r2SCAN meta-GGA gives RhMgF6 (P312, trigonal) a calculated minimum direct energy gap of 0.48 eV.
HSE06 hybrid DFT predicts that Y3NS3 (Pnma, orthorhombic) has a calculated minimum direct energy gap of 2.35 eV and a calculated band-gap energy (incl. SOC) of 2.34 eV.